DFT results

[DFT (r2SCAN)] La2Pd3ZnGa4 in P-4m2: La 5d PDOS at EF (states/eV/La atom) = 1.07, La 4f PDOS at EF (states/eV/La atom) = 0.11, Pd 4d PDOS at EF (states/eV/Pd atom) = 0.27, Zn 3d PDOS at EF (states/eV/Zn atom) = 0.018, Ga 4s PDOS at EF (states/eV/Ga atom) = 0.053, Ga 4p PDOS at EF (states/eV/Ga atom) = 0.75
[DFT (r2SCAN)] W2MoAl4Ge2 in C2: W 5d PDOS at EF (states/eV/W atom) = 0.64, Mo 4d PDOS at EF (states/eV/Mo atom) = 0.73, Al 3p PDOS at EF (states/eV/Al atom) = 0.077, Ge 4s PDOS at EF (states/eV/Ge atom) = 0.014, Ge 4p PDOS at EF (states/eV/Ge atom) = 0.056
[DFT (r2SCAN)] RuIr3Si2 in Pmc21: Ru 4d PDOS at EF (states/eV/Ru atom) = 0.72, Ir 5d PDOS at EF (states/eV/Ir atom) = 0.40, Si 3p PDOS at EF (states/eV/Si atom) = 0.11
[DFT (r2SCAN)] Ba6AgZn2 in Immm: Ba 5d PDOS at EF (states/eV/Ba atom) = 0.78, Ag 4d PDOS at EF (states/eV/Ag atom) = 0.021, Zn 3d PDOS at EF (states/eV/Zn atom) = 0.004
[DFT (r2SCAN)] Ag5Ga in C2/m: Ag 4d PDOS at EF (states/eV/Ag atom) = 0.047, Ga 4s PDOS at EF (states/eV/Ga atom) = 0.11, Ga 4p PDOS at EF (states/eV/Ga atom) = 0.56
[DFT (r2SCAN)] YHf in P-6m2: Y 4d PDOS at EF (states/eV/Y atom) = 1.09, Hf 5d PDOS at EF (states/eV/Hf atom) = 1.25
[DFT (r2SCAN)] Mg2HfIn4 in Cmmm: Hf 5d PDOS at EF (states/eV/Hf atom) = 1.00, In 5s PDOS at EF (states/eV/In atom) = 0.052, In 5p PDOS at EF (states/eV/In atom) = 0.26
[DFT (r2SCAN)] VCuGaAl in Pmmm: V 3d PDOS at EF (states/eV/V atom) = 0.85, Cu 3d PDOS at EF (states/eV/Cu atom) = 0.062, Ga 4s PDOS at EF (states/eV/Ga atom) = 0.005, Ga 4p PDOS at EF (states/eV/Ga atom) = 0.089, Al 3p PDOS at EF (states/eV/Al atom) = 0.064